{"compound": "Ti₂O₃", "space_group": "Immm", "method": "r2SCAN+U", "unit-cell volume (Z = 2) [Å³]": 112.7}
{"compound": "Rb₃NiO₃", "space_group": "Imm2", "method": "r2SCAN meta-GGA", "unit-cell volume (Z = 2) [Å³]": 325.6}
{"compound": "GaBSb2", "space_group": "R3m", "method": "DFT (PBEsol)", "unit-cell volume (hexagonal axes, 12 atoms) [Å³]": 281.2, "volume per atom [Å³]": 23.44}
{"compound": "ZnAgIn2Al6", "space_group": "Amm2", "method": "PET-MAD-S 1.6 (machine-learned potential)", "unit-cell volume (20 atoms) [Å³]": 386.5}
{"compound": "Pb₂Hg₂SeTe₃", "space_group": "Cm", "method": "SevenNet-0 (machine-learned potential)", "unit-cell volume [Å³]": 572.8, "number of formula units Z": 2, "volume per atom [Å³]": 35.80}
{"compound": "WMo₂N₃", "space_group": "P6₃/mmc", "method": "DFT (PBE)", "unit-cell volume [Å³]": 122.1, "number of formula units Z": 2}
{"compound": "CaZn₂Ga", "space_group": "R3̄m", "method": "r2SCAN meta-GGA", "unit-cell volume (hexagonal axes, 12 atoms) [Å³]": 247.7}
{"compound": "K₂ZrTaN₆", "space_group": "Fm3̄m", "method": "HSE06 hybrid DFT", "unit-cell volume (Z = 4) [Å³]": 603.8}
{"compound": "La₂WN₃", "space_group": "Immm", "method": "r2SCAN meta-GGA", "unit-cell volume (12 atoms) [Å³]": 190.7}
{"compound": "CsCu₂NbSe₂S₂", "space_group": "Ama2", "method": "r2SCAN+rVV10", "unit-cell volume (32 atoms) [Å³]": 822.4, "volume per atom [Å³]": 25.70}
{"compound": "Mg6As2BiSb", "space_group": "C2", "method": "DFT (PBE)", "unit-cell volume [Å³]": 545.0, "number of atoms in the cell": 20, "volume per atom [Å³]": 27.25}
{"compound": "double perovskite Ca₂CoWO₆", "method": "r2SCAN+U", "unit-cell volume [Å³]": 233.0, "number of formula units Z": 2}
{"compound": "Sc5RhAu4", "space_group": "P4/mmm", "method": "SCAN+rVV10", "unit-cell volume (Z = 1) [Å³]": 182.9}
{"compound": "La2Ir4ZnP3", "space_group": "P-4m2", "method": "r2SCAN meta-GGA", "unit-cell volume (10 atoms) [Å³]": 171.7}
{"compound": "Hf₂ZrTiO₈", "space_group": "Imm2", "method": "DFT (PBEsol)", "unit-cell volume [Å³]": 286.5, "number of formula units Z": 2}
{"compound": "Y₂HfGeO₇", "space_group": "Cm", "method": "MACE-MPA-0 (machine-learned potential)", "unit-cell volume (22 atoms) [Å³]": 341.9, "volume per atom [Å³]": 15.54}